HSEsol predicts that AgNaS (Cmcm, no. 63) has a magnetic moment of 0.00 μB per formula unit.
PBE predicts that C14 Laves phase NbFe2 (P63/mmc) has a magnetic moment of 2.21 μB per formula unit.
r2SCANh predicts that Sr2Se2O7 (P21/m, no. 11) has a magnetic moment of 0.00 μB per formula unit.
r2SCAN+D3(BJ)-ATM gives ZnPtRhV (I-4m2, no. 119) (remark: another spin order may be lower) a magnetic moment of 0.91 μB per formula unit.
PBEsol gives V2O2Se (I4/mmm) (remark: another spin order may be lower) a magnetic moment of 3.66 μB per formula unit.
r²SCAN predicts that NaSi2O5H (Pc, no. 7) has a magnetic moment of 0.00 μB per formula unit.
PBE predicts that PdRhEu2 (Amm2, no. 38) has a magnetic moment of 13.37 μB per formula unit.
r²SCAN predicts that Ni2NaSe2 (P-3m1, no. 164) (remark: the magnetic order is undecided) has a magnetic moment of 0.00 μB per formula unit.